Task: estimate the r²SCAN result for Mn3Co3Ga2 (space group R3m, #160).
Answer: volume of the conventional unit cell (hexagonal axes) 291.4 Å³ and number of formula units Z 3

Task: estimate the GGA-PBEsol result for SnPb3Se4 (space group Pm-3m).
Answer: conventional cell volume (8 atoms) 223.5 Å³

Q: What does r²SCAN give for AuGaTe2 (space group I-42d, #122)?
A: The unit cell volume (16 atoms) is 481.1 Å³ and the volume per atom is 30.07 Å³.

Q: What does r²SCAN give for HgB4O6F2 (space group P-1, #2)?
A: The cell volume (26 atoms) is 298.2 Å³.

Q: What does r²SCAN give for Li4Al3NbO8 (space group R3m)?
A: The unit cell volume (hexagonal axes, 48 atoms) is 404.2 Å³.

Task: estimate the r²SCAN result for RbIBr2 (rubidium dibromoiodide) (space group R-3m, #166).
Answer: volume of the conventional unit cell (hexagonal axes) 459.3 Å³ and number of atoms in the cell 12

Q: What does r2SCAN+U give for Co2PaOsO8 (space group Cmmm)?
A: The unit cell volume is 281.5 Å³ and the number of formula units Z is 2.

Task: estimate the PET-OMat-S+D3(BJ) (machine-learned potential) result for rhombohedral Bi2Se3 (space group R-3m).
Answer: cell volume (hexagonal axes, 15 atoms) 425.3 Å³ and volume per atom 28.35 Å³

Q: What does r2SCAN+rVV10 give for Ga2AlS4 (space group R-3m, #166)?
A: The unit cell volume (hexagonal axes) is 857.2 Å³ and the number of formula units Z is 6.

Task: estimate the EAM (force field) result for C11b Ti2Pd.
Answer: unit cell volume (6 atoms) 103.0 Å³

Q: What does r2SCAN+rVV10 give for Sm5TlSi2 (space group I4/mcm, #140)?
A: The volume of the unit cell is 865.0 Å³ and the number of formula units Z is 4.

Q: What does GGA-PBE give for HfZr4C2N3 (space group R-3m)?
A: The unit cell volume (hexagonal axes) is 373.3 Å³ and the number of atoms in the cell is 30.

Task: estimate the PET-OMAD-S (machine-learned potential) result for Pb3Si2C3 (space group Amm2, #38) (remark: doubtful: it relaxed to a cell whose proportions differ from the given one's by over 8%).
Answer: cell volume V 318.5 Å³, number of formula units Z 2 and volume per atom 19.91 Å³

Task: estimate the rev-vdW-DF2 result for Hf2Te3I (space group P3m1).
Answer: unit cell volume 180.5 Å³ and number of formula units Z 1

Task: estimate the r2SCANh result for AlB (space group P63/mmc, #194).
Answer: cell volume V (Z = 4) 84.64 Å³ and volume per atom 10.58 Å³

Task: estimate the r²SCAN result for Nd5Pt2Bi (space group I4/mcm, #140).
Answer: unit-cell volume (32 atoms) 919.0 Å³

Q: What does GGA-PBE give for SrCuBi (space group P63/mmc, #194)?
A: The unit cell volume (6 atoms) is 170.0 Å³.

Q: What does r2SCAN-L give for MgTlO6Br (space group P-31m, #162)?
A: The unit cell volume is 231.6 Å³, the number of atoms in the cell is 18 and the volume per atom is 12.87 Å³.

Q: What does r²SCAN give for Ti3Fe2Cu (space group P4/mmm, #123)?
A: The unit cell volume (6 atoms) is 79.40 Å³ and the volume per atom is 13.23 Å³.

Task: estimate the SevenNet-l3i5 (machine-learned potential) result for Ti2RuNi2Si5 (space group P4mm, #99).
Answer: volume of the unit cell 130.6 Å³ and number of formula units Z 1

Task: estimate the r2SCAN+rVV10 result for CaHI (calcium hydride iodide) (space group P4/nmm, #129).
Answer: volume of the unit cell (Z = 2) 140.5 Å³ and volume per atom 23.41 Å³

Q: What does r²SCAN give for Sr2CoRh2 (space group Immm)?
A: The cell volume is 220.1 Å³ and the number of atoms in the cell is 10.

Task: estimate the r2SCAN+rVV10 result for Pd2O(SO4) (space group I41/a, #88).
Answer: unit cell volume 377.3 Å³, number of formula units Z 4 and volume per atom 11.79 Å³

Task: estimate the r²SCAN result for Ce2GaAl4Si (space group Amm2, #38).
Answer: cell volume V (Z = 2) 317.4 Å³